LAK predicts that Zr4HfWPd2Si8 (Cm) (remark: doubtful: it includes the strain energy of another functional's geometry) has a Zr2HfPdSi4–Zr2WPdSi4 mixing energy (Pm endmembers as reference) of 38.79 meV/atom.